At the r²SCAN level, the Li-Mg-Pd-Al compound LiMgPd2Al2 [P-3m1, trigonal] shows an interband ε2 (0.5 eV) of 41, an interband ε2 (0.75 eV) of 29, an interband ε2 (1 eV) of 24, an interband ε2 (1.25 eV) of 35, an interband ε2 (1.5 eV) of 24 and an interband ε2 (2 eV) of 7.4.

At the r²SCAN level, ordered Zr0.5Ti0.5Si [P21/m, monoclinic] shows an interband ε2 (0.5 eV) of 67, an interband ε2 (0.75 eV) of 47, an interband ε2 (1 eV) of 40, an interband ε2 (1.25 eV) of 30, an interband ε2 (1.5 eV) of 25 and an interband ε2 (2 eV) of 18.

According to r²SCAN, CeAl4 [I4/mmm] has an interband ε2 (3 eV) of 19 and an interband ε2 (5 eV) of 6.9.

According to r²SCAN, the Ba-Ca-Ag compound BaCa2Ag3 [P4/mmm, tetragonal] has an interband ε2 (0.5 eV) of 65, an interband ε2 (0.75 eV) of 17, an interband ε2 (1 eV) of 11, an interband ε2 (1.25 eV) of 5.4, an interband ε2 (1.5 eV) of 7.5 and an interband ε2 (2 eV) of 10.

According to r²SCAN, Yb3Zn11 [Immm] has an interband ε2 (3 eV) of 12 and an interband ε2 (5 eV) of 5.3.

According to r²SCAN, the Sr-Fe-Al compound SrFeAl3 [Pm-3m, cubic] has an interband ε2 (3 eV) of 18 and an interband ε2 (5 eV) of 8.3.

According to r²SCAN, the Y-Zn-Ga compound Y2Zn3Ga [Pmm2, orthorhombic] has an interband ε2 (0.5 eV) of 41, an interband ε2 (0.75 eV) of 22, an interband ε2 (1 eV) of 15, an interband ε2 (1.25 eV) of 20, an interband ε2 (1.5 eV) of 22 and an interband ε2 (2 eV) of 9.5.

At the r²SCAN level, the Pd-Cu-Ag compound Pd12Cu3Ag [P4/mmm, tetragonal] shows an interband ε2 (0.5 eV) of 67, an interband ε2 (0.75 eV) of 37, an interband ε2 (1 eV) of 34, an interband ε2 (1.25 eV) of 26, an interband ε2 (1.5 eV) of 23 and an interband ε2 (2 eV) of 17.

According to r²SCAN, the Ta-V-Mo compound Ta3VMo8 [Immm, orthorhombic] has an interband ε2 (0.5 eV) of 45, an interband ε2 (0.75 eV) of 47, an interband ε2 (1 eV) of 45, an interband ε2 (1.25 eV) of 38, an interband ε2 (1.5 eV) of 31 and an interband ε2 (2 eV) of 25.

According to r²SCAN, the Ir-Pd-Zn compound IrPdZn5 [P4/mmm, tetragonal] has an interband ε2 (0.5 eV) of 68, an interband ε2 (0.75 eV) of 25, an interband ε2 (1 eV) of 15, an interband ε2 (1.25 eV) of 13, an interband ε2 (1.5 eV) of 16 and an interband ε2 (2 eV) of 11.

According to r²SCAN, MoRhPt [I4mm] has an interband ε2 (3 eV) of 22 and an interband ε2 (5 eV) of 7.6.

According to r²SCAN, the Y-Ag-Au compound YAg2Au8 [C2/m, monoclinic] has an interband ε2 (3 eV) of 8.8 and an interband ε2 (5 eV) of 5.6.

At the r²SCAN level, Nb2AlC MAX phase [P63/mmc, hexagonal] shows an interband ε2 (3 eV) of 22 and an interband ε2 (5 eV) of 14.

According to r²SCAN, ordered Ca2Mg0.5Zn0.5 [P4/mmm, tetragonal] has an interband ε2 (0.5 eV) of 57, an interband ε2 (0.75 eV) of 27, an interband ε2 (1 eV) of 19, an interband ε2 (1.25 eV) of 16, an interband ε2 (1.5 eV) of 11 and an interband ε2 (2 eV) of 3.8.

At the r²SCAN level, La3TlC [Pm-3m] shows an interband ε2 (3 eV) of 8.7 and an interband ε2 (5 eV) of 6.0.

At the r²SCAN level, the Hf-Zr-Ni compound Hf2ZrNi9 [P4/mmm, tetragonal] shows an interband ε2 (3 eV) of 27 and an interband ε2 (5 eV) of 7.3.

At the r²SCAN level, YMgGa3 [Cmcm] shows an interband ε2 (0.5 eV) of 40, an interband ε2 (0.75 eV) of 20, an interband ε2 (1 eV) of 19, an interband ε2 (1.25 eV) of 19, an interband ε2 (1.5 eV) of 18 and an interband ε2 (2 eV) of 20.

At the r²SCAN level, ZrTi3C2S2 [P3m1] shows an interband ε2 (3 eV) of 9.4 and an interband ε2 (5 eV) of 12.

At the r²SCAN level, ZrRu4Al3 [P4/mmm] shows an interband ε2 (0.5 eV) of 65, an interband ε2 (0.75 eV) of 28, an interband ε2 (1 eV) of 20, an interband ε2 (1.25 eV) of 17, an interband ε2 (1.5 eV) of 13 and an interband ε2 (2 eV) of 7.4.

According to r²SCAN, the Zr-Ag-Al compound ZrAgAl [Pnma, orthorhombic] has an interband ε2 (3 eV) of 11 and an interband ε2 (5 eV) of 9.9.

According to r²SCAN, La2ZnSn [P4/mmm] has an interband ε2 (0.5 eV) of 51, an interband ε2 (0.75 eV) of 36, an interband ε2 (1 eV) of 40, an interband ε2 (1.25 eV) of 33, an interband ε2 (1.5 eV) of 26 and an interband ε2 (2 eV) of 21.

According to r²SCAN, Mn2VAl [Fm-3m] has an interband ε2 (3 eV) of 16 and an interband ε2 (5 eV) of 8.1.

At the r²SCAN level, the Rh-Ti-Al compound Rh2TiAl [Fm-3m, cubic] shows an interband ε2 (3 eV) of 25 and an interband ε2 (5 eV) of 12.

According to r²SCAN, the Sc-Ni-Ga-Sn compound Sc3NiGa3Sn2 [P-62m, hexagonal] has an interband ε2 (0.5 eV) of 16, an interband ε2 (0.75 eV) of 14, an interband ε2 (1 eV) of 21, an interband ε2 (1.25 eV) of 29, an interband ε2 (1.5 eV) of 29 and an interband ε2 (2 eV) of 20.